[r2SCAN] LaScSe2 (R-3m): field gradient Vzz (La) = -3.77 ×10²¹ V/m², field gradient's asymmetry (La) = 0.00, quadrupole coupling size (La) = 18.8 MHz, highest NQR line (La) = 4.02 MHz, field gradient Vzz (Sc) = -0.13 ×10²¹ V/m², field gradient's asymmetry (Sc) = 0.00